Co5Al3 [P3m1] (cell parameters taken from Cu5Al3) was studied in PBEsol+DMFT, where its electronic specific heat coefficient equals 107.04 mJ/(mol K²).

CoNi4Pd3 [I4/mmm] was studied in r2SCAN, where its formation energy relative to the convex hull equals 52 meV per atom, its crystal binding energy relative to isolated atoms equals 4.42 eV per atom, its DOS at the Fermi level equals 1.01 per eV per atom, its unenhanced Sommerfeld coefficient γ equals 19.04 mJ/(mol K²) and its crystallographic density D_x equals 10.27 g/cm³.

Within r2SCAN, Gd3Sc5O12 [Ia-3d] is found to have a lattice vibrational entropy at 50 K of 26 J/(mol K), a lattice vibrational entropy at 100 K of 102 J/(mol K), a lattice vibrational entropy at 200 K of 268 J/(mol K), a lattice vibrational entropy at 298 K of 412 J/(mol K), a lattice vibrational entropy at 600 K of 716 J/(mol K) and a lattice vibrational entropy at 1000 K of 960 J/(mol K).

RhIn2 [P4/mmm] was studied in PBEsol+DMFT, where its electronic specific heat coefficient equals 3.564 mJ/(mol K²).

NbNiAl [Amm2] was studied in r2SCAN, where its formation energy relative to the convex hull equals 32 meV per atom, its crystal binding energy relative to isolated atoms equals 5.36 eV per atom, its DOS at the Fermi level equals 0.76 per eV per atom, its unenhanced Sommerfeld coefficient γ equals 5.37 mJ/(mol K²) and its crystallographic density D_x equals 7.02 g/cm³.

amorphous Zr61W39 was studied in r2SCAN (remark: a learned potential made the glass; some cells are partly ordered), where its DOS at the Fermi level equals 0.96 per eV per atom and its unrenormalized Sommerfeld coefficient γ equals 2.8 ×10⁻⁴ k_B/K per atom.

Within PBEsol+DMFT, KTiS2 [R3m] is found to have an electronic specific heat coefficient of 13.032 mJ/(mol K²).

La2Rh4Bi3Sb [P-4m2] was studied in r2SCAN, where its formation energy relative to the convex hull equals 38 meV per atom, its crystal binding energy relative to isolated atoms equals 4.57 eV per atom, its DOS at the Fermi level equals 0.56 per eV per atom, its unenhanced Sommerfeld coefficient γ equals 13.3 mJ/(mol K²), its crystallographic density D_x equals 10.31 g/cm³ and its formation energy per atom including spin-orbit coupling equals -0.622 eV per atom.

α-TiAu was studied in PBEsol+DMFT, where its electronic specific heat coefficient equals 2.930 mJ/(mol K²).

Within PBEsol+DMFT, a (10-10)-oriented La3CoGa3Ge2 surface [P-62m] (t_film = 6.2 Å) is found to have an electronic specific heat coefficient of 20.052 mJ/(mol K²).

Pt6InSn [P4/mmm] was studied in r2SCAN, where its formation energy relative to the convex hull equals 0.0 meV per atom, its crystal binding energy relative to isolated atoms equals 5.39 eV per atom, its DOS at the Fermi level equals 0.53 per eV per atom, its unenhanced Sommerfeld coefficient γ equals 10.08 mJ/(mol K²), its crystallographic density D_x equals 17.97 g/cm³ and its formation energy per atom including spin-orbit coupling equals -0.392 eV per atom.

YbHg3 [P63/mmc] was studied in r2SCAN, where its heat capacity C_v at 50 K equals 78.0 J/(mol K), its heat capacity C_v at 100 K equals 93.6 J/(mol K), its heat capacity C_v at 200 K equals 98.0 J/(mol K), its heat capacity C_v at 298 K equals 99.2 J/(mol K), its heat capacity C_v at 600 K equals 99.6 J/(mol K) and its heat capacity C_v at 1000 K equals 99.6 J/(mol K).

Within PBEsol+DMFT, hexagonal close-packed ruthenium metal (Ru) (-1.5% uniaxial deformation along [11-20]) is found to have an electronic specific heat coefficient of 2.159 mJ/(mol K²). As measured, unstrained Ru (A3, P63/mmc) has a Sommerfeld coefficient of 2.8 mJ/(mol K²).

Mg3MoN3 [Cmcm] (ε_biax = -0.8% in the (001) plane) was studied in PBEsol+DMFT, where its electronic specific heat coefficient equals 2.408 mJ/(mol K²).

Within PBEsol+DMFT, Fe3PtB2 [Fmm2] is found to have an electronic specific heat coefficient of 118.80 mJ/(mol K²).

BaAg2F8 [I-4] was studied in r2SCAN, where its heat capacity C_v at 50 K equals 79 J/(mol K), its heat capacity C_v at 100 K equals 142 J/(mol K), its heat capacity C_v at 200 K equals 206 J/(mol K), its heat capacity C_v at 298 K equals 234 J/(mol K), its heat capacity C_v at 600 K equals 263 J/(mol K) and its heat capacity C_v at 1000 K equals 270 J/(mol K).

Fe5Pd5Pt2 [C2/m] was studied in r2SCAN, where its formation energy relative to the convex hull equals 64 meV per atom, its crystal binding energy relative to isolated atoms equals 4.75 eV per atom, its DOS at the Fermi level equals 0.60 per eV per atom, its unenhanced Sommerfeld coefficient γ equals 16.9 mJ/(mol K²), its crystallographic density D_x equals 11.76 g/cm³ and its formation energy per atom including spin-orbit coupling equals -0.147 eV per atom.

ordered Sr0.2Ca0.8S [C2/m] was studied in r2SCAN, where its lattice vibrational entropy at 50 K equals 3.2 J/(mol K), its lattice vibrational entropy at 100 K equals 15.6 J/(mol K), its lattice vibrational entropy at 200 K equals 40.6 J/(mol K), its lattice vibrational entropy at 298 K equals 58.4 J/(mol K), its lattice vibrational entropy at 600 K equals 91.8 J/(mol K) and its lattice vibrational entropy at 1000 K equals 117.0 J/(mol K).

Within r2SCAN, X2-erbium monosilicate (Er2SiO5) is found to have a heat capacity C_v at 50 K of 25.6 J/(mol K), a heat capacity C_v at 100 K of 63.2 J/(mol K), a heat capacity C_v at 200 K of 114.4 J/(mol K), a heat capacity C_v at 298 K of 144.0 J/(mol K), a heat capacity C_v at 600 K of 180.0 J/(mol K) and a heat capacity C_v at 1000 K of 192.0 J/(mol K).

Within r2SCAN, Y3Co8 [Im-3m] is found to have a formation energy relative to the convex hull of 0.0 meV per atom, a crystal binding energy relative to isolated atoms of 4.70 eV per atom, a DOS at the Fermi level of 0.51 per eV per atom, an unenhanced Sommerfeld coefficient γ of 13.2 mJ/(mol K²) and a crystallographic density D_x of 7.26 g/cm³.

Ba2CoAuN [P4/mmm] (ε_biax = +0.5% in the (001) plane) was studied in PBEsol+DMFT, where its electronic specific heat coefficient equals 30.675 mJ/(mol K²).

Within PBEsol, RbTe [Pbam] is found to have a wavenumber of the lowest-lying optical phonon at the Brillouin zone centre (negative if imaginary) of 18.14 cm^-1, an isotropically averaged linear thermal expansion coefficient (TEC) at 300 K of 39.64 10⁻⁶/K, a mean Gruneisen parameter ⟨γ⟩ (300 K) of 1.648, a C_P(T = 300 K) of 52.20 J/(mol K) and an entropy S at T = 298.15 K of 107.72 J/(mol K).

Mg2IrCu [Fm-3m] was studied in r2SCAN, where its formation energy relative to the convex hull equals 34 meV per atom, its crystal binding energy relative to isolated atoms equals 3.87 eV per atom, its DOS at the Fermi level equals 0.33 per eV per atom, its unenhanced Sommerfeld coefficient γ equals 3.12 mJ/(mol K²), its crystallographic density D_x equals 8.53 g/cm³ and its formation energy per atom including spin-orbit coupling equals -0.238 eV per atom.

platinum silicide (PtSi) [C2/m] was studied in r2SCAN, where its wavenumber of the lowest-lying optical phonon at the Brillouin zone centre (negative if imaginary) equals 87.58 cm^-1, its isotropically averaged linear thermal expansion coefficient (TEC) at 300 K equals 6.427 10⁻⁶/K, its mean Gruneisen parameter ⟨γ⟩ (300 K) equals 1.444, its C_P(T = 300 K) equals 45.22 J/(mol K) and its entropy S at T = 298.15 K equals 59.92 J/(mol K). Experimentally, PtSi (Pnma) has a linear thermal expansion coefficient of 14 10⁻⁶/K (298 K).